Calculated properties

CaS₂O₇ [P1̄], conduction electrons by HSE06 + SOC -> absolute Seebeck coefficient S(T = 600 K) at doping level N = 1e+18 cm⁻³ -525 μV/K, absolute Seebeck coefficient S(T = 600 K) at doping level N = 1e+19 cm⁻³ -328 μV/K, absolute Seebeck coefficient S(T = 600 K) at doping level N = 1e+20 cm⁻³ -148 μV/K